When a neutral Sn monovacancy (VSn) in tetragonal Cu2HgSnTe4 (space group I-42m) (at the Sn-rich extreme) is calculated with r2SCAN+rVV10, the formation energy before relaxation is 2.55 eV.